Simulation summary

KBS2 (C2/c) by r2SCAN+rVV10, harmonic, at constant volume -> molar heat capacity at constant volume at 298 K (harmonic, r²SCAN) 80.8 J/(mol K)
RbLa₃O₅ (R3m) by r2SCAN, harmonic, at constant volume -> molar heat capacity at constant volume at 298 K (harmonic, r²SCAN) 198.0 J/(mol K)
perovskite HoVO₃, element: O by r2SCAN, harmonic, at constant volume -> molar heat capacity at constant volume at 298 K (harmonic, r²SCAN) 96.5 J/(mol K)
Li₂BaSn (Fm3̄m) by r2SCAN, harmonic, at constant volume -> molar heat capacity at constant volume at 298 K (harmonic, r²SCAN) 93.6 J/(mol K)
BaAc₂PdO₅ (P4/mbm), element: Ba by r2SCAN, harmonic, at constant volume -> molar heat capacity at constant volume at 298 K (harmonic, r²SCAN) 194.4 J/(mol K)
LiScO2 (I41/amd) by r2SCAN, harmonic, at constant volume -> molar heat capacity at constant volume at 298 K (harmonic, r²SCAN) 76.4 J/(mol K)
YSiH (Cmcm), element: H by r2SCAN, harmonic, at constant volume -> molar heat capacity at constant volume at 298 K (harmonic, r²SCAN) 51.0 J/(mol K)
Li₃ZnAlS₄ (P2₁) by r2SCAN, harmonic, at constant volume -> molar heat capacity at constant volume at 298 K (harmonic, r²SCAN) 193.5 J/(mol K)
MgPt (P4/mmm) by r2SCAN, harmonic, at constant volume -> molar heat capacity at constant volume at 298 K (harmonic, r²SCAN) 45.8 J/(mol K)
rock-salt scandium monoselenide (ScSe) by r2SCAN, harmonic, at constant volume -> molar heat capacity at constant volume at 298 K (harmonic, r²SCAN) 47.4 J/(mol K)
MgIrGe (Pnma), element: Ge by r2SCAN, harmonic, at constant volume -> molar heat capacity at constant volume at 298 K (harmonic, r²SCAN) 69.9 J/(mol K)
Sb₂TeI₂O₁₅ (R3c), element: Sb by r2SCAN+rVV10, harmonic, at constant volume -> molar heat capacity at constant volume at 298 K (harmonic, r²SCAN) 354 J/(mol K)
AgCdBr₃ (R3c), element: Ag by r2SCAN, harmonic, at constant volume -> molar heat capacity at constant volume at 298 K (harmonic, r²SCAN) 122.5 J/(mol K)
Ta2NbBr7 (I4/mmm) by r2SCAN+D4, harmonic, at constant volume -> molar heat capacity at constant volume at 298 K (harmonic, r²SCAN) 238 J/(mol K)
TeO₂ (tellurium dioxide) (P2₁2₁2₁) by r2SCAN+rVV10, harmonic, at constant volume -> molar heat capacity at constant volume at 298 K (harmonic, r²SCAN) 58.2 J/(mol K); vs experiment: TeO2 (P41212): heat capacity = 63.9 J/(mol K) (298 K)
2H delafossite copper aluminum oxide (CuAlO2) by r2SCAN, harmonic, at constant volume -> molar heat capacity at constant volume at 298 K (harmonic, r²SCAN) 70.0 J/(mol K)